Calculations on Al₄SiC₄ in P6₃mc, #186 with G0W0 with the Wannier-Mott model (from r²SCAN) (remark: with the binding by the Wannier-Mott model) yield an energy of the lowest direct exciton by G0W0 and the Bethe-Salpeter equation of 2.86 eV.